Compound, Space group, Case, Method, Remark, Result
cesium manganese fluoride (Cs2MnF5), P4/mmm, -, r2SCAN+U, -, formation energy -3.0 eV/atom
MoF3, R-3c, -, r2SCAN+U, -, magnetic moment 0.0 μB/atom
Y2RuInC, P4/mmm, -, DFT-r2SCAN, -, unscreened plasma energy of free electrons 4.24 eV; least unscreened plasma energy over polarisations 3.92 eV; lowest plasmon 14.68 eV; sunlight absorbed by an opaque piece 46 %; daylight through a 10 nm film 24 %; width of hyperbolic range 0.00 eV
Fd-3m MgAl2O4(110) on P21/c Ca3WO6(10-1), -, -, r2SCAN+rVV10, -, work of separation 2.40 J/m²; shortest distance across 1.86 Å; interface dipole 1.04 eV
barium bismuth oxide (BaBi2O4), C2/m, "(100) facet, terminated by Bi over O, from the bulk band edges", r2SCAN+rVV10, -, surface electron affinity 1.8 eV
Ir-Cu-Al compound Ir2Cu3Al3, P3m1, -, PET-OMAD-S (machine-learned potential), without LO-TO splitting, highest zone-center phonon 397 cm-1
lithium tungsten bromide (LiWBr6), C2/m, -, r2SCAN+U+rVV10, -, nearest neighbours (W–Br) 2.45 Å; nearest neighbours (Li–Br) 2.60 Å
cubic Cu3NbSe4(110)/cubic GaAs(110) heterojunction, -, -, r2SCAN+rVV10 with HSE06 band edges, -, valence offset (film less substrate) -0.393 eV; conduction offset (film less substrate) 0.450 eV